{"formula": "tetragonal SrAu2O4(112) grown on hexagonal CdSe(10-10)", "xc": "r2SCAN+rVV10 with HSE06 band edges", "valence band lineup (SrAu2O4 measured from CdSe) [eV]": -1.01, "conduction band lineup (SrAu2O4 measured from CdSe) [eV]": 0.657}
{"formula": "AlB2-type TaB2", "sg": "P6/mmm", "case": "(10-11) surface", "measured": "TaB2 (P6/mmm): work function = 4.09 eV (298 K)", "xc": "DFT (r2SCAN)", "electron work function [eV]": 4.43}
{"formula": "Bi2MnNiO6", "sg": "No. 15", "xc": "r2SCAN+U shifted to the HSE06 gap", "calculated E_onset − E_g [eV]": 0.43, "threshold energy for direct absorption of 10 per micrometer [eV]": 3.11, "α at 589 nm (direct transitions only) [per μm]": 0.00, "ideal solar conversion efficiency of a 0.5 micron thick PV cell without phonon-assisted absorption [%]": 9.4}
{"formula": "C6H4Cu2N4S2", "sg": "No. 14", "xc": "r2SCAN and r2SCAN+rVV10", "maximum polar-mode LO frequency ω_LO [1/cm]": 3180}
{"formula": "C2GaHf4Sb", "sg": "No. 187", "xc": "DFT (r2SCAN)", "plasma frequency ω_p [eV]": 4.36, "rms Fermi velocity ⟨v_F²⟩^(1/2) [×10⁵ m/s]": 6.04, "resistivity–mean free path product (ρλ) [×10⁻¹⁶ Ω m²]": 16.1, "plasma frequency along the direction where it is lowest [eV]": 2.38, "maximum Drude plasma frequency [eV]": 5.07, "ρλ product along the best axis [×10⁻¹⁶ Ω m²]": 12.2}
{"formula": "BaO21V8", "sg": "No. 2", "case": "H_{i} center, growth conditions most conducive to defect formation", "xc": "r2SCAN with HSE06 band edges", "E_f(q = +1, E_F = E_VBM) [eV]": -2.21, "E_f(q = 0, E_F = E_VBM) [eV]": 0.16}
{"formula": "Ag2CO3", "sg": "No. 11", "case": "Li_{Ag} center, equilibrated with the crystal's decomposition phases", "xc": "r2SCAN with HSE06 band edges", "E_f(q = 0, E_F = E_VBM) [eV]": 0.41}
{"formula": "Co6Ge2Si", "sg": "Amm2", "xc": "DFT (r2SCAN)", "formation energy per atom [eV per atom]": -0.05}
{"formula": "PbUO4", "sg": "Pbcm", "case": "interstitial O", "xc": "r2SCAN with HSE06 band edges", "remark": "further charges may be stable", "charge-state transition level (0/2-) referenced to the VBM [eV]": 1.56, "charge-state transition level (0/2-) under the CBM [eV]": 1.57}
{"formula": "cubic ZnS(110) covered by tetragonal LaOCl(001)", "xc": "r2SCAN+rVV10", "work of separation W_sep [J/m²]": 0.185, "minimum atom–atom distance between film and substrate [Å]": 3.02, "interface dipole potential [eV]": -0.0783}
{"formula": "WO2F", "sg": "C2/c", "xc": "hybrid DFT (HSE06)", "calculated electronic band gap [eV]": 0.17}
{"formula": "HfInTiZn", "sg": "No. 99", "xc": "DFT (r2SCAN)", "DOS at the Fermi level [per eV per atom]": 0.49}